We ran r2SCAN on Tm3Co11B4 (No. 191) and found that its total magnetic moment μ_tot excluding 4f electrons is 10.47 μB per formula unit and its magnetisation excluding the 4f contribution is 0.59 T.

We ran PBEsol+DMFT at 600 K on SrCoF5 (No. 14) and found that its magnetic-ion share of the DOS at whichever edge of that gap has the smaller share is 94 %.